Computed values

| Crystal | Space group | Case | Method | Remark | Surface energy [J m⁻²] |
|---|---|---|---|---|---|
| stannite CuZn2GaSe4(001) surface | - | - | DFT (r2SCAN) | - | 0.6 |
| Ca5La4Ge10(115) surface | Amm2, No. 38 | - | DFT (r2SCAN) | - | 0.7 |
| SrSn2Bi | Cmcm | (041) surface | r2SCAN+rVV10 | - | 0.5 |
| fcc Rh(001) surface | - | 13.2 Å slab | CHGNet 0.3.0 (machine-learned potential) | - | 1.8 |
| LiScF4 | I41/a | (001) surface, 12.5 Å film | PET-MAD-S 1.6+D3(BJ) (machine-learned potential) | - | 0.7 |
| In3AsSe3(201) surface | Cm, No. 8 | - | r2SCAN+rVV10 | - | 0.6 |
| Ta2NbB2(111) surface | P4/mbm, No. 127 | - | DFT (r2SCAN) | - | 3.3 |
| D03 Fe3Al(210) surface | - | - | DFT (r2SCAN) | - | 2.2 |
| CaNi2O4(10-1) surface | P2/c, No. 13 | - | DFT (r2SCAN) | - | 0.7 |
| AlSb(100) surface | F-43m, No. 216 | outermost layer half a plane of Al, subsurface Sb | r2SCAN+rVV10 | - | 1.0 |
| LiCu8Al27As18Se18 | P-4m2 | (111) surface | DFT (r2SCAN) | may be polar | 0.9 |